- Bi14O16(SO2)(SO4)4 (C2): r²SCAN non-polar reference's energy above the crystal 61.4 meV/atom
- Mn2FeCo (Amm2), +0.5% biaxial strain in the (001) plane: MEAM (force field) volume 11.9 Å³/atom